First-principles data

DFT-r2SCAN gives CaMg₃Rh₂ (P6/mmm) an ε′(633 nm) of -3.4 and an imaginary part of the dielectric function at 633 nm of 12. r²SCAN+U and HSE06 predicts that PdCrO4 (Cmmm) has a static dielectric constant of 20. optB88-vdW predicts that PtAl (P2/m) has an electronic DOS in a window of about ±0.4 eV centered on the Fermi energy of 0.339 states/eV per atom. EAM (force field) gives Ta5Pt2 (I4/mmm) (remark: doubtful: it relaxed to a cell whose proportions differ from the given one's by over 8%) a lowest zone-center optical phonon frequency (negative if imaginary) of 58.32 1/cm.